* EuPd2Sn2 [#129]: DFT (r2SCAN) cell volume 226.8 Å³, number of formula units Z 2
* Ag16HgCd7Si8S32 [#8]: r2SCANh cell volume V (128 atoms) 2848 Å³